Calculations on RbVO(PO4) (P212121) (at 600 K) with r²SCAN+U yield a cutoff frequency for 50% of the phonon heat transport of 42 cm-1 and a cutoff frequency for 90% of the phonon heat transport of 379 cm-1. With r2SCAN, we obtain for Ti3AlC (Pm-3m) (+2.25% uniaxial strain along [110]) (remark: without LO-TO splitting) a maximum zone-center phonon frequency (no LO-TO splitting) of 700 cm-1.